{"formula": "ScAlTeO6", "sg": "P42nm", "xc": "r²SCAN", "net moment [μB/formula unit]": 0.00}
{"formula": "HgMn3S2Te2", "sg": "Cm, no. 8", "xc": "r²SCAN", "total spin moment [μB/formula unit]": 0.00}